Simulation summary

[r2SCAN+U] B2MgMnO5 (space group P-1): crystal density = 3.35 g/cm3, energy relative to competing phases = 0 meV/atom
[GW (G0W0@r2SCAN)] Cs2TeF6 (space group Fm-3m): computed band gap E_g = 7.45 eV